Calculations on Au2Hf [I4/mmm] with OFR2 yield a crystal density of 17.61 g/cm³ and a density of states at the Fermi energy of 0.53 per eV per atom.

Calculations on NbCuK2S4 [Fddd] with r2SCAN+rVV10 yield a crystal density of 2.94 g/cm³, a decomposition energy (negative if stable) of -5 meV atom⁻¹ and a cohesive energy of 4.36 eV per atom.

Calculations on WRuYO6 [Pna21] with DFT (r2SCAN) yield a crystal density of 7.35 g/cm³, a decomposition energy (negative if stable) of 51 meV atom⁻¹ and a cohesive energy of 6.37 eV per atom.

In experiments on Na2O (Fm-3m), the density is 2.36 g/cm³. With r2SCAN+U, we obtain for Na2O [Fm-3m] a crystal density of 2.48 g/cm³ and a decomposition energy (negative if stable) of -383 meV atom⁻¹.